Computed values

DFT-r2SCAN gives Ti6CN3 (P2_1/m, No. 11) a number of electrons in occupied 3d states per Ti atom of 2.7, a centroid of the occupied Ti 3d PDOS (EF = 0) of -2.45 eV, a number of electrons in occupied 2p states per C atom of 3.4, a centroid of the occupied C 2p PDOS (EF = 0) of -3.47 eV, a number of electrons in occupied 2p states per N atom of 4.1 and a centroid of the occupied N 2p PDOS (EF = 0) of -5.23 eV.